Simulation summary

formula; space group; lab value; theory; Δn at 589 nm; refractive index at a wavelength of 589 nm; calculated absorption onset relative to the band gap [eV]
KInBr2; R-3m; -; an independent-particle absorption spectrum (r2SCAN+rVV10, shifted to HSE06's gap); 0.016; 2.03; 0.08
Janus SnSeS; P3m1, #156; -; an independent-particle absorption spectrum (r2SCAN+rVV10, shifted to HSE06's gap); 0.092; 3.27; 0.58
rhombohedral BaTiO3; R3m; "BaTiO3 (P4mm): size of the birefringence = 0.064 (single crystal, at 600 nm); BaTiO3 (cubic): refractive index = 2.42 (single crystal, above 130 C)"; an independent-particle absorption spectrum (r2SCAN+rVV10, shifted to HSE06's gap); 0.070; 2.31; 0.32
hexagonal K4ZnPF3; P63/mmc, #194; -; an independent-particle absorption spectrum (r2SCAN+rVV10, shifted to HSE06's gap); 0.441; 2.04; 0.22
SrHgTi2O6; R3; -; an independent-particle absorption spectrum (r2SCAN, shifted to HSE06's gap); 0.110; 2.51; 0.47
tetragonal KSn2I5; I4/mcm, #140; -; an independent-particle absorption spectrum (r2SCAN+rVV10, shifted to HSE06's gap); 0.215; 2.80; 0.42
Rb2PtCl4F2; I4/mmm; -; an independent-particle absorption spectrum (r2SCAN+rVV10, shifted to HSE06's gap); 0.224; 1.85; 0.81
orthorhombic CdSnSBr2; Cmcm, #63; -; an independent-particle absorption spectrum (r2SCAN+rVV10, shifted to HSE06's gap); 0.086; 2.54; 0.24